rhombohedral In2Ga2Al3P7 (R3m)
functional: PBEsol
electron effective mass: 0.38 m_e

Pb(111) on SnO2(110) (rutile structure)
functional: r2SCAN+rVV10
spacing: 1.86 Å

Cu2GaSe2S (Cc), (110) surface, ending in Se over Cu
functional: r2SCAN
work function: 5.82 eV

orthorhombic SnGeO4 (Cmmm), H interstitial
functional: HSE06
transition level above valence band (+1/0): 2.95 eV
transition level below conduction band (+1/0): 0.02 eV

Fm-3m LiBr(100) on Pm-3m SrZrO3(100)
functional: r2SCAN+rVV10 with HSE06 band edges
valence offset (film less substrate): 0.0610 eV
conduction offset (film less substrate): 1.35 eV

monoclinic Sn5CdS6 (C2/m)
functional: SCAN+rVV10
remark: doubtful: it includes the strain energy of another functional's geometry
formation energy: -0.47 eV/atom

orthorhombic Hf3S (Cmcm)
functional: Eliashberg theory (on r2SCAN's linear response, with PBEsol's spin-orbit correction)
Sommerfeld coefficient γ in r2SCAN, with any correction for spin-orbit coupling: 9.73 mJ/(mol K²)
superconducting temperature by anisotropic Eliashberg theory in r2SCAN, with any correction for spin-orbit coupling: 2.5 K
electron-phonon coupling λ: 0.64
superconducting temperature by isotropic Eliashberg theory in r2SCAN, with any correction for spin-orbit coupling: 2.0 K
spread of the superconducting gap over the Fermi surface in r2SCAN, with any correction for spin-orbit coupling: 57 %
London penetration depth without defects in r2SCAN, with any correction for spin-orbit coupling: 86 nm

CaSe2O5 (Pbca), Ca vacancy
functional: HSE06
transition level above valence band (0/-2): 1.44 eV
transition level below conduction band (0/-2): 3.46 eV

MnF3 (C2/c), u: 6.0, double counting: following, bands: r2scan, kelvin: 600
functional: r2SCAN+DMFT at 600 K with U = 6 eV
magnetic ions' share of the states at the poorer edge of the gap by DMFT, taken as 0 if there is no gap or a wide band sets it: 84 %

monoclinic LiSrAsS3 (P21/c)
functional: r2SCAN shifted to the HSE06 gap
refractive index at long wavelengths: 2.29
electronic permittivity: 5.24
refractive index at 589 nm: 2.43
birefringence at long wavelengths: 0.179
birefringence at 589 nm: 0.204
onset of direct absorption at 1 per μm: 2.99 eV

monoclinic KLiCuBr3 (C2/m)
functional: r2SCAN+rVV10 shifted to the HSE06 gap
onset of direct absorption at 1 per μm: 4.07 eV
computed onset above band gap: 0.58 eV
onset of direct absorption at 10 per μm: 4.92 eV
direct absorption at 589 nm: 0.00 per μm
efficiency of an ideal solar cell 0.5 μm thick by direct absorption: 0.4 %

Hf4SnC2S (P-6m2)
functional: r2SCAN
plasma frequency: 3.98 eV
rms Fermi velocity: 5.61 ×10⁵ m/s
resistivity times mean free path: 18.1 ×10⁻¹⁶ Ω m²
lowest plasma frequency: 2.44 eV
highest plasma frequency: 4.56 eV
resistivity times mean free path along best axis: 14.3 ×10⁻¹⁶ Ω m²

C11H11BrN2O2S (P-1)
functional: r2SCAN+rVV10
elastic constant (C24): 3.6 GPa
elastic constant (C25): -1.2 GPa
elastic constant (C26): -6.4 GPa
elastic constant (C34): -1.2 GPa
elastic constant (C35): 0.6 GPa
elastic constant (C36): 0.9 GPa

Ba2IrCuAl4 (Amm2), (001) surface, ending in Ba over 2 Al and Ir and, on the other side, ending in Ba over 2 Al and Cu
functional: r2SCAN
mean surface energy: 0.69 J/m²
mean tensile surface stress averaged over directions: 0.7 N/m

orthorhombic Yb2Tl (Pnma)
functional: r2SCAN
unscreened plasma energy of free electrons: 1.58 eV
least unscreened plasma energy over polarisations: 1.32 eV
lowest plasmon: 11.08 eV
plasmonic quality −ε1/ε2 at 633 nm: 0.14
sunlight absorbed by an opaque piece: 44 %
daylight through a 10 nm film: 26 %

orthorhombic Tb3Os (Pnma)
functional: r2SCAN
absorption of a small sphere in water (400 to 700 nm): 13 μm²/μm³
absorption of a small sphere in water (700 to 1350 nm): 5.6 μm²/μm³

monoclinic YNbO4 (P2/c)
functional: BEEF-vdW
hole mass (harmonic mean over directions): 1.828 m_e

PrNiSi2 (Cmcm)
functional: r2SCAN
mean Bader basin volume (Pr): 19.3 Å³
mean Bader basin volume (Ni): 14.7 Å³
mean Bader basin volume (Si): 17.9 Å³

tetragonal Ba2Cr3As2O2 (I4/mmm)
functional: r2SCAN
electrons per atom (filled shells, Ba 5p): 5.9
band centre from the Fermi level (filled shells, Ba 5p): -12.92 eV
electrons per atom (filled shells, Cr 3d): 4.8
band centre from the Fermi level (filled shells, Cr 3d): -1.89 eV
electrons per atom (filled shells, As 4s): 1.7
band centre from the Fermi level (filled shells, As 4s): -10.78 eV

monoclinic ZnAu2F8 (P21/c), missing Zn atom
functional: r2SCAN with HSE06 band edges
remark: further charges may be stable
zero phonon line (electron capture at charge -1): 1.42 eV
relaxation energy (electron capture at charge -1): 0.60 eV
mean phonon energy (electron capture at charge -1): 61 meV
lower bound on the Huang Rhys factor (electron capture at charge -1): 9.9
classical barrier to nonradiative capture (electron capture at charge -1): 0.27 eV
emission peak if radiative (electron capture at charge -1): 0.81 eV

Mg2AgAu3 (C2/m)
functional: r2SCAN
unscreened plasma energy of free electrons: 6.21 eV
least unscreened plasma energy over polarisations: 5.87 eV
plasmonic quality −ε1/ε2 at 633 nm: 1.2
sunlight absorbed by an opaque piece: 24 %
daylight through a 10 nm film: 30 %
width of hyperbolic range: 0.00 eV

tetragonal Ti4Cr2AlSn (I-42d)
functional: r2SCAN
density: 5.51 g/cm³
energy above competing phases: 11 meV/atom
cohesive energy: 4.35 eV/atom
states at Fermi level: 0.46 per eV per atom

tetragonal Tl2AgAsCl6 (I4/m)
functional: r2SCAN+rVV10
formation energy: -0.98 eV/atom

monoclinic Be4S5 (C2/c)
functional: r2SCAN
magnetic moment: 0.00 μB/atom

tetragonal Cs2TlVSe4 (I-42m), -1.5% axial strain in the [110] direction
functional: HSE06
remark: without LO-TO splitting
highest zone-center phonon: 387 cm-1

film of Ag (001) on baddeleyite-structured HfO2 (−111)
functional: r2SCAN+rVV10
remark: this method failed a lab check: a work of adhesion's change between two substrates
work of separation: 0.79 J/m²
work of adhesion (at most twice the metal's surface energy): 0.79 J/m²
contact angle: 113 degrees

orthorhombic NaThSb2 (Pbcm)
functional: optB86b-vdW
density: 7.32 g/cm³
energy above competing phases: 179 meV/atom
states at Fermi level: 0.40 per eV per atom

CuBe4O5 (C2)
functional: r2SCAN+U
bulk modulus: 204 GPa

amorphous In78Sn22 oxide
functional: r2SCAN+rVV10
remark: a learned potential made the glass
electronic dielectric constant: 4.44
static dielectric constant: 16.0

amorphous Si2N2O, interstitial Ni, mean over sites, Fermi level at the valence band's top, against fcc Ni
functional: r2SCAN
remark: the same calculation in HSE06 failed its lab check in oxides; a learned potential made the glass
formation energy (charge +2): 0.20 eV
formation energy (charge +1): 0.24 eV
formation energy (charge 0): 1.97 eV

monoclinic Cu3Ag (C2/m)
functional: r2SCAN
nearest neighbours (Cu–Cu): 2.47 Å
nearest neighbours (Cu–Ag): 2.68 Å

monoclinic Y3Co2Ge4 (C2/m)
functional: r2SCAN
electrons per atom (filled shells, Ge 4p): 3.0
band centre from the Fermi level (filled shells, Ge 4p): -3.05 eV